Compound & Space group & Functional & Real part of the dielectric constant at a wavelength of 633 nm & Imaginary part of the dielectric function at 633 nm \\
\hline
Ta2Nb2Mo3 & R-3m, no. 166 & DFT-r2SCAN & -4.4 & 27 \\
BaIn2As & P4mm, no. 99 & r2SCAN+rVV10 & 9.8 & 15 \\
CuPdTe3 & P2_1/m, no. 11 & r2SCAN+rVV10 & -11 & 21 \\
NbIrSi & Pnma, no. 62 & DFT-r2SCAN & 9.8 & 28 \\
In6GaBi2 & Amm2, no. 38 & r2SCAN+rVV10 & -28 & 33 \\
MgPtBi & F-43m & DFT-r2SCAN & 1.7 & 7.3 \\
La3Sb & Pm-3m, no. 221 & r2SCAN+rVV10 & -12 & 15 \\
Ba3Ag4Sn2 & C2/m, no. 12 & DFT-r2SCAN & -7.6 & 12 \\
BaNiIn & C2/m, no. 12 & DFT-r2SCAN & -3.2 & 12 \\
CaAg5Sn2 & Immm, no. 71 & DFT-r2SCAN & -8.1 & 14 \\
ZrPd2Au & I4/mmm, no. 139 & DFT-r2SCAN & 16 & 25 \\
Hf3SiC2 & P63/mmc & DFT-r2SCAN & 0.70 & 22 \\
Zr5Nb & Cmmm & DFT-r2SCAN & -3.8 & 16 \\
MgZrNi4 & F-43m, no. 216 & DFT-r2SCAN & -6.9 & 16 \\
Fe2Co & P4/mmm, no. 123 & DFT-r2SCAN & 0.27 & 20 \\
GaSn & Pm-3m, no. 221 & DFT-r2SCAN & -51 & 28 \\
LaAg2Zn3 & P6/mmm, no. 191 & DFT-r2SCAN & -6.4 & 19 \\
PdPt6Sb & P4/mmm, no. 123 & DFT-r2SCAN & -9.9 & 29 \\
ZrCoRhAl & F-43m, no. 216 & DFT-r2SCAN & 13 & 16 \\
Mg2Pd2Au3 & C2/m & DFT-r2SCAN & -8.0 & 13 \\
Zr2TiRu5B2 & P4/mbm, no. 127 & DFT-r2SCAN & 19 & 24 \\
Zr6In2H & Fm-3m, no. 225 & DFT-r2SCAN & 0.38 & 20 \\
FeCo2Pt & I-4m2 & DFT-r2SCAN & -6.1 & 26 \\
TiTaSn & I4/mmm, no. 139 & DFT-r2SCAN & 0.99 & 17 \\
Ni3Zn4 & P6_3/m, no. 176 & DFT-r2SCAN & -8.1 & 15 \\
La4Ni2Zn3 & P2/m & DFT-r2SCAN & -4.7 & 20 \\
Sc2RuAu & P4/mmm, no. 123 & DFT-r2SCAN & -1.5 & 14 \\
ScZr2Ga & P4/mmm, no. 123 & DFT-r2SCAN & -11 & 26 \\
Sc2RhAg & P4/mmm, no. 123 & DFT-r2SCAN & -2.9 & 7.1 \\
TiNbInC & P-6m2, no. 187 & DFT-r2SCAN & 7.5 & 17 \\
MnFe2Rh3 & P4/mmm, no. 123 & DFT-r2SCAN & 8.2 & 34 \\
Y4GeTe2Se & P2/m, no. 10 & r2SCAN+rVV10 & 5.0 & 7.4 \\